Simulation summary

| compound | space group | case | method | result |
|---|---|---|---|---|
| Y3As2Se | Immm | (103) surface | r²SCAN | work function Φ 2.9 eV |
| As1 S3 Zn1 | C2/m, #12 | biaxially strained by +1.5% in the (001) plane, cell otherwise fixed | HSE06+D3 | lowest zone-center optical phonon frequency (negative if imaginary) 51.64 1/cm |